hexagonal CsMnF3 (P63/mmc) / r²SCAN+U / total magnetic moment per formula unit: 0.00 μB
CuSe2Br6 (No. 2) / r²SCAN+rVV10 / total magnetic moment per formula unit: 0.00 μB